Computed values

tetragonal Rh6MnCr (space group P4/mmm, no. 123) was studied in r2SCAN meta-GGA (remark: metallic, and in good metals electrons carry most of the heat), where its B/G ratio equals 1.78, its longitudinal wave speed c_L equals 6.02 km s⁻¹, its sound velocity v_T (shear mode) equals 3.41 km s⁻¹, its mean sound velocity v_m equals 3.79 km s⁻¹, its Debye temperature equals 473 K and its minimum lattice thermal conductivity equals 1.3 W/(m·K).
ScTi4Rh5 (space group P4/mmm) was studied in r2SCAN meta-GGA (remark: metallic, and in good metals electrons carry most of the heat), where its B/G ratio equals 4.46, its longitudinal wave speed c_L equals 5.28 km s⁻¹, its sound velocity v_T (shear mode) equals 2.20 km s⁻¹, its mean sound velocity v_m equals 2.48 km s⁻¹, its Debye temperature equals 299 K and its minimum lattice thermal conductivity equals 0.88 W/(m·K).
Within r2SCAN+rVV10, La3MgO (space group Cmmm) (remark: metallic, and in good metals electrons carry most of the heat) is found to have a B/G ratio of 1.82, a longitudinal wave speed c_L of 3.95 km s⁻¹, a sound velocity v_T (shear mode) of 2.22 km s⁻¹, a mean sound velocity v_m of 2.47 km s⁻¹, a Debye temperature of 246 K and a minimum lattice thermal conductivity of 0.52 W/(m·K).
triclinic C11H14BrNO3S (space group P-1, no. 2) was studied in r2SCAN+rVV10, where its B/G ratio equals 2.24, its longitudinal wave speed c_L equals 3.19 km s⁻¹, its sound velocity v_T (shear mode) equals 1.69 km s⁻¹, its mean sound velocity v_m equals 1.89 km s⁻¹, its Debye temperature equals 262 K and its minimum lattice thermal conductivity equals 0.79 W/(m·K).